Task: estimate the DFT-PBEsol result for antifluorite dipotassium monosulfide (under uniaxial strain of +3% in the [111] direction, other dimensions fixed).
Answer: mean nearest-neighbor separation 3.196 angstrom, smallest first-neighbour distance of potassium 3.196 angstrom and longest K bond length in the first coordination shell 3.259 angstrom

Q: What does GW (G₀W₀@PBE) give for Sc₂AlInN₄ (Pmm2, no. 25)?
A: The computed energy gap is 2.44 eV.

Task: estimate the the Bethe-Salpeter equation (on r²SCAN's bands) result for CaPb2I6 (P-31m).
Answer: S1 exciton binding energy (BSE) 0.309 eV and exciton singlet–triplet splitting 135.8 meV

Task: estimate the r²SCAN+rVV10 result for SnTe₂ (tin ditelluride) (I4/mcm, no. 140).
Answer: volume 31.4 Å^3/atom